{"compound": "MnAs2O4", "space_group": "#135", "method": "r2SCAN+U shifted to the HSE06 gap", "direct absorption edge (α = 1 μm⁻¹) [eV]": 4.31, "theoretical onset–gap separation (E_onset − E_gap) [eV]": 0.99, "direct absorption edge (α = 10 μm⁻¹) [eV]": 4.78, "direct absorption coefficient at 589 nm [per μm]": 0.00, "ideal solar cell efficiency η (thickness L = 0.5 μm, direct absorption) [%]": 0.4}
{"compound": "Mg4STe3", "space_group": "Pmn21", "system": "Cl substituting for S, 1 in 4", "method": "LDA", "remark": "doubtful: it includes the strain energy of another functional's geometry", "substitutional energy [eV]": 1.53}
{"compound": "Zr12Li25CN23", "space_group": "#8", "method": "HSE06", "theoretical band gap in the presence of spin-orbit coupling [eV]": 2.49}
{"compound": "orthorhombic rubidium tetrachlorozincate (001) covered by cubic sodium iodide (100)", "method": "r2SCAN+rVV10 with HSE06 band edges", "valence-band offset (film minus the substrate) [eV]": 1.65, "conduction-band offset (film minus the substrate) [eV]": 0.157}
{"compound": "Al2Ti3O", "space_group": "#213", "method": "r²SCAN", "modulus of elasticity in shear [GPa]": 112, "E [GPa]": 271}
{"compound": "inverse Heusler RuFe2Si", "method": "HSE06", "theoretical Eg [eV]": 0.00}
{"compound": "HfTiN", "space_group": "P2/m", "method": "LDA", "theoretical Eg [eV]": 0.00}
{"compound": "lisiguangite (PtCuBiS3)", "method": "HSE06", "theoretical direct gap Eg^dir [eV]": 1.32, "theoretical band gap in the presence of spin-orbit coupling [eV]": 0.96}